Simulation summary

| Crystal | Space group | Theory | Result |
|---|---|---|---|
| NiCuZn2 | P4/mmm | r2SCAN meta-GGA | occupation n_3d per Ni atom 9.1; barycentre of the filled part of the Ni 3d band referenced to the Fermi energy -1.89 eV; occupation n_3d per Cu atom 9.8; barycentre of the filled part of the Cu 3d band referenced to the Fermi energy -3.45 eV; occupation n_3d per Zn atom 10; barycentre of the filled part of the Zn 3d band referenced to the Fermi energy -7.68 eV |
| Ge2Sb2Se5 | P-3m1 | r2SCAN+rVV10 | occupation n_4s per Ge atom 1.9; VBM-referenced center of mass of the occupied Ge 4s partial DOS -7.26 eV; occupation n_4p per Ge atom 1.9; occupation n_5s per Sb atom 1.9; VBM-referenced center of mass of the occupied Sb 5s partial DOS -8.93 eV; occupation n_5p per Sb atom 2.5 |
| CuInO3 | R3m | r2SCAN meta-GGA | occupation n_3d per Cu atom 9.0; barycentre of the filled part of the Cu 3d band referenced to the Fermi energy -3.52 eV; occupation n_5s per In atom 0.5; barycentre of the filled part of the In 5s band referenced to the Fermi energy -6.24 eV; occupation n_5p per In atom 0.7; barycentre of the filled part of the In 5p band referenced to the Fermi energy -4.53 eV |
| Mg12Zn2In5 | C2/m | r2SCAN meta-GGA | occupation n_3d per Zn atom 10; barycentre of the filled part of the Zn 3d band referenced to the Fermi energy -7.67 eV; occupation n_5s per In atom 1.6; barycentre of the filled part of the In 5s band referenced to the Fermi energy -5.59 eV; occupation n_5p per In atom 3.3; barycentre of the filled part of the In 5p band referenced to the Fermi energy -2.71 eV |
| YAu4In | P4/mmm | r2SCAN meta-GGA | occupation n_4d per Y atom 2.2; barycentre of the filled part of the Y 4d band referenced to the Fermi energy -3.16 eV; occupation n_5d per Au atom 9.6; barycentre of the filled part of the Au 5d band referenced to the Fermi energy -4.71 eV; occupation n_5s per In atom 1.4; barycentre of the filled part of the In 5s band referenced to the Fermi energy -5.50 eV |
| Sc5GeS4 | I4/m | r2SCAN meta-GGA | occupation n_3d per Sc atom 1.9; barycentre of the filled part of the Sc 3d band referenced to the Fermi energy -3.48 eV; occupation n_4s per Ge atom 1.4; barycentre of the filled part of the Ge 4s band referenced to the Fermi energy -9.11 eV; occupation n_4p per Ge atom 3.4; barycentre of the filled part of the Ge 4p band referenced to the Fermi energy -2.43 eV |
| ZrGe (zirconium monogermanide) | Cmcm | r2SCAN meta-GGA | occupation n_4d per Zr atom 3.2; barycentre of the filled part of the Zr 4d band referenced to the Fermi energy -2.42 eV; occupation n_4s per Ge atom 1.3; barycentre of the filled part of the Ge 4s band referenced to the Fermi energy -9.62 eV; occupation n_4p per Ge atom 2.9; barycentre of the filled part of the Ge 4p band referenced to the Fermi energy -3.73 eV |
| BiPdO3 | P21/m | r2SCAN meta-GGA | occupation n_6s per Bi atom 1.8; VBM-referenced center of mass of the occupied Bi 6s partial DOS -8.90 eV; occupation n_6p per Bi atom 1.3; VBM-referenced center of mass of the occupied Bi 6p partial DOS -4.28 eV; occupation n_4d per Pd atom 8.2; VBM-referenced center of mass of the occupied Pd 4d partial DOS -3.22 eV |
| Tl2ReF6 | P-3m1 | r2SCAN meta-GGA | occupation n_6s per Tl atom 1.9; VBM-referenced center of mass of the occupied Tl 6s partial DOS -3.59 eV; occupation n_6p per Tl atom 0.4; VBM-referenced center of mass of the occupied Tl 6p partial DOS -5.38 eV; occupation n_5d per Re atom 4.4; VBM-referenced center of mass of the occupied Re 5d partial DOS -3.41 eV |
| Sc3Mn2RuGe3 | Amm2 | r2SCAN meta-GGA | occupation n_3d per Sc atom 1.9; barycentre of the filled part of the Sc 3d band referenced to the Fermi energy -2.11 eV; occupation n_3d per Mn atom 5.6; barycentre of the filled part of the Mn 3d band referenced to the Fermi energy -3.21 eV; occupation n_4d per Ru atom 7.5; barycentre of the filled part of the Ru 4d band referenced to the Fermi energy -2.26 eV |
| BaPd4P2 | P4_2/mnm | r2SCAN meta-GGA | occupation n_5p per Ba atom 6.0; barycentre of the filled part of the Ba 5p band referenced to the Fermi energy -13.05 eV; occupation n_4d per Pd atom 9.3; barycentre of the filled part of the Pd 4d band referenced to the Fermi energy -3.13 eV; occupation n_3p per P atom 3.8; barycentre of the filled part of the P 3p band referenced to the Fermi energy -3.86 eV |
| Zn3(PO4)2·H2O | P21/c | r2SCAN meta-GGA | occupation n_2p per O atom 5.2; VBM-referenced center of mass of the occupied O 2p partial DOS -3.26 eV |